Calculated properties

r²SCAN predicts that CrSbTe in P213, cubic (300 K) has a median phonon MFP for thermal transport of 120 nm, a median group velocity of heat-carrying phonons of 2.0 km s⁻¹ and a median relaxation time τ of the heat carriers of 66 ps.
r2SCAN+rVV10 predicts that orthorhombic silicon(IV) sulfide in Ibam, orthorhombic (600 K) has a median phonon MFP for thermal transport of 13 nm, a median group velocity of heat-carrying phonons of 6.5 km s⁻¹ and a median relaxation time τ of the heat carriers of 2.0 ps.